Calculated properties

La3Cu3In [Cmcm] by r²SCAN -> D(EF) 0.87 per eV per atom
LaPd3S4 [Pm-3n] by r²SCAN -> D(EF) 0.44 per eV per atom